1. orthorhombic Mn2CaCl6 [Pnnm]: r2SCAN+U magnetic moment 0.00 μB/formula unit
2. trigonal NbMnBiO6 [P312]: DFT (r2SCAN) magnetic moment 0.00 μB/formula unit
3. monoclinic Nd3YB4O12 [Pm]: DFT (r2SCAN) (remark: 4f moments left out) magnetic moment 0.00 μB/formula unit
4. monoclinic Ni6MgNa2O14 [C2]: r2SCAN+rVV10 magnetic moment 0.00 μB/formula unit
5. cubic Pb2FeHfO6 [Fm-3m]: DFT (LDA) (remark: another spin order may be lower) magnetic moment 2.0 μB/formula unit
6. monoclinic Ni8PtPdCo2 [C2/m]: optPBE-vdW (remark: another spin order may be lower) magnetic moment 9.06 μB/formula unit
7. cubic Zr6CrRb8Br20 [Fm-3m]: r2SCAN+rVV10 magnetic moment 0.00 μB/formula unit
8. trigonal Zr2NaS3Cl3 [P31m]: r2SCAN+rVV10 magnetic moment 0.00 μB/formula unit
9. rhombohedral ZrB [R-3m]: DFT (r2SCAN) magnetic moment 0.00 μB/formula unit
10. MnV2O7 [C2/m]: r2SCAN+U magnetic moment 0.00 μB/formula unit
11. orthorhombic Au2ZnO4 [Fddd]: DFT (r2SCAN) magnetic moment 0.00 μB/formula unit
12. ScTi3N5 [P-1]: DFT (r2SCAN) magnetic moment 0.00 μB/formula unit